Formula	Symmetry	System	Functional	Remark	Result
tantalum hafnium carbide TaHfC$_2$	R$\bar{3}$m	-	DFT (PBEsol)	-	elastic constant C13 175.5 GPa; elastic constant C33 552.1 GPa; elastic constant C44 247.4 GPa; Poisson's ratio (Hill average) 0.205; longitudinal speed of sound in a polycrystal 6.568 km/s; transverse speed of sound in a polycrystal 4.002 km/s
LaMoBO$_6$	P2$_1$	-	hybrid DFT (HSE06)	-	calculated band gap 5.05 eV
Ta-Os-Ga compound TaOsGa$_2$	Cmcm	-	DFT (r2SCAN)	-	density 13.60 g/cm³; cohesive energy 5.48 eV/atom; states at Fermi level 0.47 per eV per atom
yttrium zinc carbide Y$_3$ZnC	Cmcm	-	DFT (PBEsol)	-	net moment 0.00 μB per atom
ordered Ge$_{0.5}$Si$_{0.5}$C	R3m	(0001)-plane biaxial strain: +1%	DFT (PBEsol)	-	lowest optical phonon at the zone centre (negative if imaginary) 162.6 cm⁻¹; mean lattice thermal conductivity at 300 K 163.9 W/(m K); lattice thermal conductivity across the c axis at 300 K 189.1 W/(m K); lattice thermal conductivity along the c axis at 300 K 113.6 W/(m K); mean lattice thermal conductivity at 300 K with a single isotope of each element 210.8 W/(m K)
C15 LuRh2	Fd-3m	-	DFT (r2SCAN)	-	share of sunlight that a flat surface absorbs 33 %; plasmonic quality −ε1/ε2 at 633 nm 0.52; reflectance at 633 nm 68 %; transmittance of daylight through a film 10 nm thick 19 %
sodium gold sulfide NaAuS$_2$	Pmmm	-	hybrid DFT (HSE06)	-	calculated least direct gap 1.53 eV; density 5.07 g/cm³; energy above competing phases 95 meV/atom
hafnium tantalum carbide HfTaC	R3m	-	PET-OMAD-S (machine-learned potential)	-	energy of formation -0.64 eV per atom
aluminum nitride Al$_2$N	I4$_1$/amd	-	DFT (PBEsol)	-	calculated band gap 0.00 eV
europium oxysulfate (Eu$_2$O$_2$(SO$_4$))	I$\bar{4}$2m	-	DFT (r2SCAN)	-	density 5.93 g/cm³; energy above competing phases 71 meV/atom; cohesive energy 5.20 eV/atom
Cu2ZrTe3	C2/m	-	DFT (r2SCAN)	-	net moment 0.00 μB per atom
Ca2PBr	R-3m	-	WC	-	mean electron mass 0.45 electron masses
BN	P-6m2	sheet, 2 layers	r2SCAN+rVV10	-	cleavage energy 0.39 J/m²
platinous iodide (PtI$_2$)	C2/m	-	r2SCAN+rVV10	-	net moment 0.00 μB per atom
tetragonal LaP2RhRu	P4/nmm	-	DFT (r2SCAN)	the magnetic order is undecided	largest atomic moment 0.20 μB; magnetisation 0.04 T; size of the spin polarisation at Fermi level 21 %; lead of parallel spins over the best other order 0.0 meV per magnetic atom
YBS$_3$	P2$_1$	-	r2SCANh	-	calculated least direct gap 3.15 eV; density 2.84 g/cm³